NaLuMgMoO6 (No. 4) was studied in r2SCAN, at 0 K, by one route, where its spontaneous electric polarisation (P_s) equals 22.5 μC/cm².

Within r2SCAN+rVV10, chalcopyrite AgGaSe2 (I-42d) is found to have a spontaneous electric polarisation (P_s) of 0.0 μC/cm².

Within DFT-r2SCAN, Sr4BiO7 (No. 4) is found to have a spontaneous electric polarisation (P_s) of 5.8 μC/cm², an upper-bound estimate of the polarization reversal barrier E_b of 18.2 meV/atom, a polar double-well depth (upper bound) of 18.2 meV/atom, an upper limit of the intrinsic coercive field of 62.1 MV/cm and an excess energy of the non-polar reference phase over the polar crystal of 18.2 meV/atom.

Within DFT-r2SCAN, Sr8PtSi2O14 (No. 5) is found to have a spontaneous electric polarisation (P_s) of 2.4 μC/cm², an upper-bound estimate of the polarization reversal barrier E_b of 1.4 meV/atom, a polar double-well depth (upper bound) of 1.4 meV/atom, an upper limit of the intrinsic coercive field of 13.0 MV/cm and an excess energy of the non-polar reference phase over the polar crystal of 1.4 meV/atom.

Within DFT-r2SCAN, PZT 50/50 (No. 160) is found to have a spontaneous electric polarisation (P_s) of 75.0 μC/cm², an upper-bound estimate of the polarization reversal barrier E_b of 24.7 meV/atom, a polar double-well depth (upper bound) of 24.7 meV/atom, an upper limit of the intrinsic coercive field of 6.0 MV/cm and an excess energy of the non-polar reference phase over the polar crystal of 24.7 meV/atom. Measurements on PbZr0.5Ti0.5O3 (alloy) find a spontaneous polarisation of 35.7 μC/cm² (film, on platinum, annealed at 700 C).

Pb3SnTe4 (Pmn21) was studied in r2SCAN+rVV10, where its spontaneous electric polarisation (P_s) equals 11.7 μC/cm², its upper-bound estimate of the polarization reversal barrier E_b equals 1.1 meV/atom, its polar double-well depth (upper bound) equals 1.1 meV/atom, its upper limit of the intrinsic coercive field equals 0.6 MV/cm and its excess energy of the non-polar reference phase over the polar crystal equals 1.1 meV/atom.